PtTeBr2 (P21/m) (on the lattice of PtTeCl2) was studied in rVV10, where its lowest optical-branch frequency at the BZ center (negative for an imaginary mode) equals 41.92 cm^-1.
Cu3AlS4 (I-42m) was studied in DFT (PBEsol), where its lowest optical-branch frequency at the BZ center (negative for an imaginary mode) equals 93.09 cm^-1, its e-ph resistivity at 300 K (I ∥ ab) equals 34.28 μΩ-cm, its phonon resistivity ρph parallel to c at T = 300 K equals 34.67 μΩ-cm, its dimensionless electron–phonon coupling λel-ph equals 0.412 and its electronic mean free path ℓ at 300 K equals 5.276 nm.
Ca3ZnON2 (P4/mmm) was studied in r2SCAN meta-GGA, where its strongest IR peak position equals 321 cm^-1, its band strength A of the most intense IR absorption equals 1944 km/mol, its total IR intensity equals 5654 km/mol and its maximum polar LO phonon wavenumber equals 767 cm^-1.
SnZrS2TeSe (Pm) (1 + 1 superlattice) was studied in r2SCAN+D3(BJ), where its density of states N(E) averaged over approximately EF ± 0.4 eV equals 0.176 states/eV per atom.
amorphous Si81B19 oxynitride with 6% N was studied in r2SCAN+rVV10 (remark: a learned potential made the glass), where its harmonic specific heat at 500 K equals 1.00 J/(g K) and its harmonic specific heat at 600 K equals 1.08 J/(g K).
Zr2Hf3Sc (P-62m) was studied in DFT (PBEsol), where its density of states N(E) averaged over approximately EF ± 0.2 eV equals 0.672 states/eV per atom.
Within r2SCAN meta-GGA, aluminum phosphate (C2) (remark: signs depend on the cell's orientation) is found to have a SHG tensor component d22 of 0.12 pm/V, a SHG tensor component d16 of -0.10 pm/V, a SHG tensor component d23 of -0.05 pm/V and a SHG tensor component d14 of 0.03 pm/V.
Within r2SCAN+rVV10, TcK2Br2Cl4 (C2/m) is found to have a magnetization M of 0.0 Bohr magnetons per atom.